DFT results

Calculations on orthorhombic AgBa2Ge3 [Fddd] with r2SCAN yield an energy above hull of 0.0 meV/atom, a cohesive energy of 3.72 eV/atom, a states at Fermi level of 0.06 per eV per atom, an unenhanced Sommerfeld coefficient of 0.84 mJ/(mol K²) and a density of 5.92 g/cm³.
Calculations on tetragonal SnAl3Cu4La2 [P-4m2] with r2SCAN yield an energy above hull of 96 meV/atom, a cohesive energy of 4.17 eV/atom, a states at Fermi level of 0.55 per eV per atom, an unenhanced Sommerfeld coefficient of 13.0 mJ/(mol K²), a density of 6.28 g/cm³ and a formation energy with spin-orbit coupling of -0.424 eV/atom.